DFT results

At the DFT (r2SCAN) level, SrZrO3 (Pnma) shows a lattice dilation term of the bandgap temperature coefficient at 300 K of -0.11 meV/K, a zero-point lattice expansion (ZPLE) contribution to the band gap ZPR of -21 meV and a band gap shift at 300 K due to zero-point and thermal lattice expansion of -41 meV.